First-principles data

Q: What does r2SCAN+D3(BJ) give for ZnAsS3 (C2/m)?
A: The volume of the unit cell (Z = 4) is 413.3 Å³.

Task: estimate the r2SCAN+rVV10 result for PbBi₄S₇ (Cm, no. 8).
Answer: volume of the unit cell 621.8 Å³ and number of formula units Z 2

Q: What does r2SCAN+rVV10 give for C₁₅H₁₆N₂O₃S (P1̄, no. 2)?
A: The volume of the unit cell is 699.3 Å³ and the number of atoms in the cell is 74.

Task: estimate the EAM (force field) result for TaAg₃ (P4/mmm, no. 123).
Answer: volume of the unit cell 70.98 Å³, number of atoms in the cell 4 and volume per atom 17.75 Å³